First-principles data

r2SCAN predicts that PtAgCuAl (space group No. 47) has a unit cell volume (4 atoms) of 57.63 Å³ and a volume per atom of 14.41 Å³.

PBEsol gives RbAuC2 (space group No. 131) a unit cell volume of 211.1 Å³ and a number of atoms in the cell of 8.